{"formula": "SrBr2·H2O", "sg": "Pnma", "xc": "r2SCAN", "computed lowest direct bandgap [eV]": 5.03}
{"formula": "AmPO4", "sg": "P21/c", "xc": "HSE06", "computed lowest direct bandgap [eV]": 3.39}